Computed values

Mg3Ga (Pmmn); HLE17 (remark: doubtful); density of states within about 0.4 eV of the Fermi level: 0.399 states/eV per atom
Sc2IrCo (P4/mmm), ordering with P4/mmm symmetry, 67% of pairs unlike; optPBE-vdW; density of states within about 0.4 eV of the Fermi level: 0.412 states/eV per atom; spin polarisation near the Fermi level: 16.97 %; largest spin moment on one atom: 0.457 μB
HfNb2AlC2 (P63/mmc); r2SCAN; density of states within about 0.4 eV of the Fermi level: 0.289 states/eV per atom
Sc2CuGe2 (C2/m); r2SCAN; density of states within about 0.4 eV of the Fermi level: 0.534 states/eV per atom
Hf8Ga2SiGe (P422); HSE06; density of states within about 0.4 eV of the Fermi level: 0.527 states/eV per atom; highest zone-centre vibration of the computed cell: 308.0 cm⁻¹
TaMo3Se8 (P-6m2), ε_biax = +1.6% in the (0001) plane, all other strains zero; r2SCAN+D3(BJ); density of states within about 0.4 eV of the Fermi level: 0.193 states/eV per atom; energy relative to the unstrained cell: 7.152 meV/atom; mean in-plane stress, positive in tension: 3.478 GPa
Mg9InSn2 (P4/mmm), Zn substituting for In, 1 in 4; LDA; density of states within about 0.4 eV of the Fermi level: 0.354 states/eV per atom
WTiMo2Te8 (P-6m2), I substituting for Te (site 1 of 4), 1 in 24; HISS; density of states within about 0.4 eV of the Fermi level: 0.208 states/eV per atom
Cu3Mo13 (Amm2), +1.5% shear strain between [100] and [001]; HSE06; density of states within about 0.4 eV of the Fermi level: 0.584 states/eV per atom
A15 Ti3Au, substitutional Zr impurity at the Au site (Zr_Au), 1 of 8 replaced; r2SCAN; density of states within about 0.4 eV of the Fermi level: 1.147 states/eV per atom
ZrTaPtGe2 (Cm); HSE06; density of states within about 0.4 eV of the Fermi level: 0.379 states/eV per atom
Sn2Si4CGe5 (R3); HSE06; density of states within about 0.4 eV of the Fermi level: 0.043 states/eV per atom; shear modulus (Hill average): 57.47 GPa; Young's modulus (Hill average): 139.4 GPa; elastic constant C11: 160.3 GPa; elastic constant C12: 40.98 GPa; elastic constant C13: 31.90 GPa
YGaSiGe (P4/mmm), 1/1 SL; LDA; density of states within about 0.4 eV of the Fermi level: 0.399 states/eV per atom
rocksalt CdSe, substitutional Br impurity at the Se site (Br_Se), 1 of 16 replaced; PBEsol; density of states within about 0.4 eV of the Fermi level: 0.081 states/eV per atom
Ti2Pt6CuAg3 (Cm); r2SCAN; density of states within about 0.4 eV of the Fermi level: 0.416 states/eV per atom; energy of mixing from TiPt3Ag2 and TiPt3Cu2 in the Cmmm structure: 16.10 meV/atom
Y2PtGa8 (P4/mmm), neutral Ga vacancy (V_Ga) (site 3 of 3), periodic cell with 33 atoms; HSE06; density of states within about 0.4 eV of the Fermi level: 0.289 states/eV per atom
Sc6Ir5Pt (Cmmm); r2SCAN+SOC; density of states within about 0.4 eV of the Fermi level: 0.308 states/eV per atom
HfZrS3Te (P-3m1), substitutional Cl impurity at the S site (Cl_S) (site 3 of 3), 1 of 18 replaced; optB88-vdW; density of states within about 0.4 eV of the Fermi level: 0.283 states/eV per atom
TaSn3S7Se (P3m1); r2SCAN+D3(BJ); density of states within about 0.4 eV of the Fermi level: 0.182 states/eV per atom
Mg3IrZn8 (P3m1), neutral Zn-on-Mg antisite (next to 3 Ir, 1 Mg and 12 Zn), 36-atom cell; LDA; density of states within about 0.4 eV of the Fermi level: 0.256 states/eV per atom
W4IrRhAl6 (P-3m1), fixed Nb4IrRhAl6 cell; r2SCAN; density of states within about 0.4 eV of the Fermi level: 0.401 states/eV per atom
HfTi5V2N4 (Pm), Mo substituting for V (site 1 of 2), 25% Mo; HISS+SOC; density of states within about 0.4 eV of the Fermi level: 0.320 states/eV per atom
MnCu2O5 (C2/m); LDA; density of states within about 0.4 eV of the Fermi level: 0.507 states/eV per atom
FePtPd2 (P3m1), ++−− spin pattern; MS-B86bl; density of states within about 0.4 eV of the Fermi level: 0.964 states/eV per atom; largest spin moment on one atom: 3.134 μB; energy relative to the parallel start: 166.8 meV per Fe atom